First-principles data

## Y₅In [P4/mmm]
SevenNet-0 (machine-learned potential) results
unit cell volume (Z = 1): 185.2 Å³

## TiW₄ [P1̄]
EAM (force field) results
unit-cell volume (Z = 1): 81.24 Å³

## Li₂CaGe [Fm3̄m]
PBEsol results
volume of the conventional unit cell: 283.9 Å³
number of atoms in the cell: 16

## osbornite (titanium nitride)
CHGNet 0.3.0 (machine-learned potential) results
conventional cell volume: 76.64 Å³
number of atoms in the cell: 8

## TiNbB [P3m1]
PBEsol results
unit-cell volume: 42.13 Å³
number of atoms in the cell: 3

## Hf₃Ta₅C₆N₃ [P3̄1m]
r²SCAN results
unit-cell volume (34 atoms): 402.2 Å³
volume per atom: 11.83 Å³

## TiS2 [I41/amd]
r²SCAN results
conventional cell volume (Z = 4): 240.8 Å³
volume per atom: 20.07 Å³

## Zr₃O [P6₃22]
r²SCAN results
unit cell volume: 143.7 Å³
number of atoms in the cell: 8

## cubic cesium tin chloride [Pm3̄m]
optB88-vdW results
volume of the conventional unit cell: 175.8 Å³
number of atoms in the cell: 5

## Fe2Ti2O7 [C2/m]
r²SCAN+U results
cell volume: 270.4 Å³
number of formula units Z: 2
volume per atom: 12.29 Å³

## rock-salt YN [Fm-3m]
WC results
volume of the conventional unit cell (8 atoms): 115.0 Å³
volume per atom: 14.37 Å³

## LaNbSi₂ [Pmn2₁]
PET-MAD-S 1.6 (machine-learned potential) results
volume of the conventional unit cell: 156.4 Å³
number of atoms in the cell: 8

## ordered Ba₀.₅Sr₀.₅ZrO₃ [Imm2]
PBEsol results
cell volume V (20 atoms): 283.5 Å³

## SO3 [Pnna]
PET-OMAD-S+D3(BJ) (machine-learned potential) results
unit cell volume: 133.1 Å³
number of formula units Z: 4
volume per atom: 8.318 Å³

## Sr₂OSe [R3̄m]
PET-MAD-S 1.6 (machine-learned potential) results
volume of the unit cell (hexagonal axes): 278.5 Å³
number of atoms in the cell: 12

## LaPtTe [Pnma]
PBE results
volume of the conventional unit cell (Z = 4): 350.9 Å³

## ordered Mg₀.₇₅Cd₀.₂₅ [Pm3̄m]
r²SCAN+rVV10 results
volume of the unit cell (4 atoms): 85.37 Å³
volume per atom: 21.34 Å³

## magnesium metastannate (MgSnO₃) [Cmcm]
PET-OMAD-S (machine-learned potential) results
cell volume V (Z = 4): 217.1 Å³

## Mg3MoN3 [Cmcm]
r²SCAN results
unit cell volume: 323.9 Å³
number of formula units Z: 4
volume per atom: 11.57 Å³

## wurtzite GaAs [P63mc]
HISS results
unit cell volume (Z = 2): 89.75 Å³

## Sr₃CaH₈ [I4/mmm]
HSE12s results
cell volume V: 377.7 Å³
number of formula units Z: 2

## Be2Ag4SiGeTe8 [Amm2]
r²SCAN results
unit cell volume: 913.2 Å³
number of atoms in the cell: 32
volume per atom: 28.54 Å³

## Bi₂RuTiO₆ [Pmm2]
PBE results
unit-cell volume (Z = 1): 132.3 Å³

## Co3NiSi4 [R3]
GFN1-xTB (tight binding) results
cell volume V (hexagonal axes): 280.4 Å³
number of formula units Z: 3

## Nb2CN [P4/mmm]
PET-MAD-S 1.6 (machine-learned potential) results
volume of the conventional unit cell (Z = 1): 44.39 Å³

## Ni₈LiCu₃ [P3̄m1]
PET-OMat-S (machine-learned potential) results
conventional cell volume: 132.0 Å³
number of atoms in the cell: 12

## Fe₁₃Si₂ [C2/m]
r²SCAN results
remark: doubtful
conventional cell volume: 344.8 Å³
number of formula units Z: 2
volume per atom: 11.49 Å³

## In₂₃C₄₀F₃₇ [P1]
r²SCAN+rVV10 results
volume of the conventional unit cell: 1450 Å³
number of atoms in the cell: 100

## Sr3RhCu [P21/m]
r²SCAN results
volume of the conventional unit cell (10 atoms): 318.4 Å³

## clinopyroxene LiCrGe₂O₆ [P2₁/c]
PBE+D3 results
cell volume V (Z = 4): 436.8 Å³
volume per atom: 10.92 Å³

## ZrCr₆Ge₆ [P6/mmm]
PET-OMat-S (machine-learned potential) results
unit cell volume: 182.8 Å³
number of atoms in the cell: 13
volume per atom: 14.06 Å³

## LaTiP₂ [R3̄m]
PET-OMat-S (machine-learned potential) results
volume of the unit cell (hexagonal axes): 247.4 Å³
number of formula units Z: 3
volume per atom: 20.62 Å³